* cubic Er3TlN (space group Pm-3m, no. 221), (2 1 1) surface: r²SCAN surface formation energy 1.47 J/m2
* BaScAgS2Se (space group Cmcm), (110) surface, 3.8 Å film: HSE surface formation energy 0.54 J/m2
* rhombohedral SiAsTe3 (space group R-3, no. 148), (0001) surface: r2SCAN+rVV10 surface formation energy 0.15 J/m2
* hexagonal Ti2PtNiAl2 (space group P-6m2, no. 187), (11-20) surface, thickness t = 8.7 Å: EAM (force field) surface formation energy 1.25 J/m2
* tetragonal In2SiTe (space group I-42d, no. 122), (1 0 2) surface: r²SCAN surface formation energy 0.57 J/m2
* WFe2 Laves phase, (11-21) surface: r²SCAN surface formation energy 2.98 J/m2
* hexagonal BaPd3Zn2 (space group P6/mmm, no. 191), (20-21) surface: r²SCAN surface formation energy 1.07 J/m2
* rhombohedral Cu3Be8Zn (space group R3m, no. 160), (11-26) surface: r²SCAN surface formation energy 2.25 J/m2
* orthorhombic Ba6Cu4Sc3InO10Se4 (space group Amm2, no. 38), (1 1 5) surface: r²SCAN (remark: may be polar) surface formation energy 0.76 J/m2
* tetragonal Ba3Ca4 (space group I4/mmm, no. 139), (1 0 1) surface, thickness t = 9.2 Å: PET-MAD-S 1.6 (machine-learned potential) surface formation energy 0.42 J/m2
* tetragonal V3Tc3MnRu (space group P4mm, no. 99), (1 0 4) surface: r2SCAN+rVV10 surface formation energy 3.25 J/m2
* monoclinic HfGeS4 (space group C2/m, no. 12), (0 0 1) surface: r²SCAN surface formation energy 0.03 J/m2
* monoclinic Cs2(O2)Br (space group C2/m, no. 12), (1 1 -1) surface: r2SCAN+rVV10 surface formation energy 0.17 J/m2
* triclinic Li3BP2O8 (space group P-1, no. 2), (1 0 1) surface: r²SCAN surface formation energy 0.41 J/m2
* orthorhombic dimanganese boride, (0 1 2) surface: r²SCAN surface formation energy 2.63 J/m2
* tetragonal Ag2CuTaTe4 (space group P-42m, no. 111), (1 1 0) surface: r²SCAN surface formation energy 0.41 J/m2